According to r2SCAN, Ca2Ta2O6F (#227) has a R at λ = 450 nm of 14 %, a R at λ = 550 nm of 12 %, a R at λ = 633 nm of 11 % and a R at λ = 650 nm of 11 %.
According to r2SCAN+rVV10, InTe3 (indium telluride) (#63) has a R at λ = 450 nm of 58 %, a R at λ = 550 nm of 64 %, a R at λ = 633 nm of 66 % and a R at λ = 650 nm of 66 %.
At the r2SCAN level, RhPdZn6 (P4/mmm) shows a R at λ = 450 nm of 42 %, a R at λ = 550 nm of 43 %, a R at λ = 633 nm of 70 % and a R at λ = 650 nm of 74 %.
According to r2SCAN, Sc3VRu4 (P4/mmm) has a R at λ = 450 nm of 52 %, a R at λ = 550 nm of 56 %, a R at λ = 633 nm of 56 % and a R at λ = 650 nm of 56 %.
According to r2SCAN, ordered Ta0.2Nb0.8C (#71) has a R at λ = 450 nm of 33 %, a R at λ = 550 nm of 43 %, a R at λ = 633 nm of 51 % and a R at λ = 650 nm of 53 %.
According to r2SCAN+rVV10, Ta2PtSe4S2 (#12) has a R at λ = 450 nm of 33 %, a R at λ = 550 nm of 32 %, a R at λ = 633 nm of 33 % and a R at λ = 650 nm of 33 %.
At the r2SCAN level, Y2MgHf intermetallic (#123) shows a R at λ = 450 nm of 56 %, a R at λ = 550 nm of 57 %, a R at λ = 633 nm of 56 % and a R at λ = 650 nm of 55 %.
At the r2SCAN level, La2Pd4CuAs3 (lanthanum palladium copper arsenide) (#115) shows a R at λ = 450 nm of 44 %, a R at λ = 550 nm of 45 %, a R at λ = 633 nm of 44 % and a R at λ = 650 nm of 45 %.